| formula | space group | method | result |
|---|---|---|---|
| Ca2Se3Sn | P-3m1 | r2SCAN and r2SCAN+rVV10 | total (electronic + ionic) dielectric constant 30 |
| HfMn4Ta5 | P4/mmm | r²SCAN | absorptive part of the interband relative permittivity at 0.5 eV 53; absorptive part of the interband relative permittivity at 0.75 eV 29; absorptive part of the interband relative permittivity at 1 eV 27; absorptive part of the interband relative permittivity at 1.25 eV 25; absorptive part of the interband relative permittivity at 1.5 eV 30; absorptive part of the interband relative permittivity at 2 eV 31 |